Simulation summary

## CrAl3 (I4/mmm)
r²SCAN results
net magnetic moment μ: 0.00 μB per atom